formula, space group, method, unit cell volume (Z = 2) [Å³]
Rb2ZnGeS4, I-42m, optB86b-vdW, 396.2